DFT results

NaCl(100) [Fm-3m]/Si(100) [Fd-3m], fit 2 was studied in r²SCAN+rVV10, where its shortest interfacial contact distance equals 2.28 angstrom and its interface dipole (ID) equals -1.33 eV.

Zr₃AlN(010) [Cmcm]/GaGeTe(0001) [R-3m] was studied in r²SCAN+rVV10, where its shortest interfacial contact distance equals 2.87 angstrom and its interface dipole (ID) equals -0.73 eV.

CoGa(110) [Pm-3m]/BeTe(110) [F-43m] was studied in r²SCAN+rVV10, where its shortest interfacial contact distance equals 2.42 angstrom and its interface dipole (ID) equals 0.946 eV.

HgCdTe₂(100) [P-4m2] [zincblende (110)]/CuRhO₂(10-14) [R-3m] was studied in r²SCAN+rVV10, where its shortest interfacial contact distance equals 2.15 angstrom.

CoSi(110) [P2₁3]/CdSe(110) [F-43m], fit 3 was studied in r²SCAN+rVV10, where its shortest interfacial contact distance equals 2.28 angstrom and its interface dipole (ID) equals 0.438 eV.

Within r²SCAN+rVV10, V₂AlC(0001) [P6₃/mmc]/Cu₂CdGeSe₄(103) [I-42m] is found to have a shortest interfacial contact distance of 2.38 angstrom and an interface dipole (ID) of -0.20 eV.

Within r²SCAN+rVV10, MoN(10-10) [P6₃mc]/Mg₂NF(001) [I4₁/amd] is found to have a shortest interfacial contact distance of 1.97 angstrom.

Im-3m Cr(111) on R-3c Al2O3(0001) was studied in r²SCAN+rVV10, where its shortest interfacial contact distance equals 2.14 angstrom and its interface dipole (ID) equals 1.20 eV.

Within r²SCAN+rVV10, TiSi₂(111) [Fddd]/KMgF₃(100) [Pm-3m] is found to have a shortest interfacial contact distance of 1.76 angstrom and an interface dipole (ID) of 1.97 eV.

Within r²SCAN+rVV10, HfB₂(10-11) [P6/mmm]/BaSrTi₂O₆(100) [I4mm] [perovskite (110)] is found to have a shortest interfacial contact distance of 1.50 angstrom and an interface dipole (ID) of 0.62 eV.

K(110) [Im-3m]/Si(110) [Fd-3m] was studied in r²SCAN+rVV10, where its shortest interfacial contact distance equals 3.11 angstrom and its interface dipole (ID) equals -2.84 eV.

Im-3m Ir3Ge7(110) on I41md NbAs(001) was studied in r²SCAN+rVV10, where its shortest interfacial contact distance equals 2.56 angstrom.

Within r²SCAN+rVV10, Ti₂GaN(0001) [P6₃/mmc]/ZrS₂(0001) [P-3m1] is found to have a shortest interfacial contact distance of 2.31 angstrom and an interface dipole (ID) of -0.468 eV.

Within r²SCAN+rVV10, MoO₂(10-1) [P2₁/c]/Sb₂Te₃(0001) [R-3m] is found to have a shortest interfacial contact distance of 3.13 angstrom and an interface dipole (ID) of 0.15 eV.

Within r²SCAN+rVV10, C2/c Cu6Sn5(001) on F-43m InSb(110) is found to have a shortest interfacial contact distance of 2.53 angstrom and an interface dipole (ID) of 0.0400 eV.

Within r²SCAN+rVV10, Cu₃TaS₄(100) [P-43m]/ZrO₂(001) [P4₂/nmc] is found to have a shortest interfacial contact distance of 1.88 angstrom.

YOF(0001) [R-3m]/Si(111) [Fd-3m] was studied in r²SCAN+rVV10, where its shortest interfacial contact distance equals 3.34 angstrom.

Within r²SCAN+rVV10, YSF(0001) [P6₃/mmc]/PtS(100) [P4₂/mmc] is found to have a shortest interfacial contact distance of 2.06 angstrom.

Within r²SCAN+rVV10, Fd-3m LaRh2(110) on R3c BiFeO3(11-20) is found to have a shortest interfacial contact distance of 2.19 angstrom and an interface dipole (ID) of -1.39 eV.

Fd-3m SrPd2(111) on P-3m1 HfSe2(0001) was studied in r²SCAN+rVV10, where its shortest interfacial contact distance equals 2.41 angstrom and its interface dipole (ID) equals -2.19 eV.

LaZn(110) [Pm-3m]/CaGeN₂(110) [I-42d] was studied in r²SCAN+rVV10, where its shortest interfacial contact distance equals 2.01 angstrom and its interface dipole (ID) equals 0.13 eV.

TaN(10-10) [P-62m]/Ag(111) [Fm-3m] was studied in r²SCAN+rVV10, where its shortest interfacial contact distance equals 2.39 angstrom.

P63/mmc Ti2AlN(0001) on P-43m Cu3NbS4(110) was studied in r²SCAN+rVV10, where its shortest interfacial contact distance equals 2.34 angstrom.

Within r²SCAN+rVV10, MoSi₂(110) [I4/mmm]/BN(0001) [P6₃/mmc] is found to have a shortest interfacial contact distance of 3.38 angstrom and an interface dipole (ID) of 0.712 eV.

Within r²SCAN+rVV10, Pd(111) [Fm-3m]/BaSe(100) [Fm-3m] is found to have a shortest interfacial contact distance of 2.50 angstrom and an interface dipole (ID) of 2.19 eV.

Within r²SCAN+rVV10, TaB(001) [Cmcm]/PbS(100) [Fm-3m] is found to have a shortest interfacial contact distance of 2.43 angstrom.

Within r²SCAN+rVV10, V₃B₂(201) [P4/mbm]/CuBSe₂(101) [I-42d], fit 2 is found to have a shortest interfacial contact distance of 1.99 angstrom and an interface dipole (ID) of 0.468 eV.

Within r²SCAN+rVV10, HfO₂(001) [P4₂/nmc]/SrBi₂Ta₂O₉(100) [Cmc2₁] is found to have a shortest interfacial contact distance of 2.12 angstrom.

Mo₅Si₃(110) [I4/mcm]/AlTaO₄(010) [Pbcn] was studied in r²SCAN+rVV10, where its shortest interfacial contact distance equals 1.93 angstrom and its interface dipole (ID) equals 1.27 eV.

Within r²SCAN+rVV10, YH₂(111) [Fm-3m]/GaN(111)A [F-43m] is found to have a shortest interfacial contact distance of 1.75 angstrom and an interface dipole (ID) of -3.15 eV.

NbAs(001) [I4₁md]/TiO₂(112) [I4₁/amd] was studied in r²SCAN+rVV10, where its shortest interfacial contact distance equals 2.09 angstrom.

Within r²SCAN+rVV10, NbRu(101) [P4/mmm]/Gd₂O₃(110) [Ia-3] is found to have a shortest interfacial contact distance of 1.96 angstrom and an interface dipole (ID) of 2.85 eV.